Simulation summary

compound & symmetry & theory & formation energy relative to the convex hull [meV per atom] & E$_{coh}$ per atom [eV/atom] & D(E$_{F}$) [per eV per atom] & unrenormalised electronic heat capacity coefficient [mJ/(mol K²)] & crystal density [g/cm3] \\
\hline
PdRu$_{5}$Zr$_{6}$ & No. 71 & r²SCAN & 39 & 6.48 & 0.66 & 18.7 & 9.16 \\